DFT results

Q: What does r2SCAN give for F6 Nb1 Sr1 (C2)?
A: The energy above hull is 66 meV/atom, the cohesive energy is 5.30 eV/atom and the density is 3.58 g/cm³.

Task: estimate the r²SCAN+rVV10 result for Co2MnSi(110) grown on tin monoxide (001).
Answer: shortest distance across 2.41 Å and interface dipole 0.87 eV

Task: estimate the DSH result for ordered Hg0.2Cd0.8S (I-4).
Answer: calculated smallest direct gap 1.942 eV

Q: What does r²SCAN+rVV10 with HSE06 band edges give for Br on Se's site in Ga2TeSe4 (I4/m)?
A: The emission width at 300 K (hole capture at charge 0) is 0.47 eV.

Q: What does r2SCAN give for Ge2 La2 Ni1 (C2/m)?
A: The field gradient Vzz (Ni) is 1.68 ×10²¹ V/m², the field gradient's asymmetry (Ni) is 0.15, the quadrupole coupling size (Ni) is 6.59 MHz and the highest NQR line (Ni) is 3.31 MHz.

Task: estimate the r2SCAN result for Al1 Mg1 O6 Si1 Y1 (Ibca).
Answer: density 4.18 g/cm³, energy above competing phases 32 meV/atom and cohesive energy 6.45 eV/atom

Q: What does r2SCAN give for Hf3 Ir12 V1 (P4/mmm)?
A: The states at Fermi level with spin-orbit coupling is 0.59 per eV per atom and the cohesive energy with spin-orbit coupling is 6.98 eV/atom.

Q: What does r2SCAN give for ScInTe3 (Cmc21)?
A: The powder d is 50.1 pm/V, the largest d with pump and harmonic polarised alike is 73.5 pm/V and the Miller ratio is 0.077 pm/V.

Task: estimate the r2SCAN result for Ag2 Sc3 Sn4 (C2/m).
Answer: electrons per atom (filled shells, Sn 5p) 3.1 and band centre from the Fermi level (filled shells, Sn 5p) -2.41 eV

Task: estimate the an optimally tuned hybrid (PBE-based) result for Sr3TaAs3O (Pnma).
Answer: tuned share of exact exchange at short range 28.8 % and spread of the Wannier function that it's tuned on 3.80 Å²

Task: estimate the r²SCAN+rVV10 result for the (010) surface of BaZnGeSe4 (Ama2) (ending in Se over GeSe2 (out of ZnGeSe2), Zn (out of ZnGeSe2), Se and 2 Ba).
Answer: filled surface states above valence top 1.37 eV and tensile surface stress averaged over directions 0.0 N/m

Q: What does HSE06 give for Co1 Mo1 O6 Po1 (P2_12_12)?
A: The calculated band gap is 3.0 eV.